Computed values

AlTi₂N [C2/m] | SevenNet-0 (machine-learned potential) | unit cell volume: 106.5 Å³ | number of formula units Z: 2 | volume per atom: 13.32 Å³
SnBa [P6₃/mmc] | PBEsol | unit cell volume: 166.5 Å³ | number of formula units Z: 2 | volume per atom: 41.62 Å³